Q: What does WC give for monoclinic NaLiTiCrSe4 [P2/m, No. 10] (remark: another spin order may be lower)?
A: The magnetic moment is 4.00 μB/formula unit.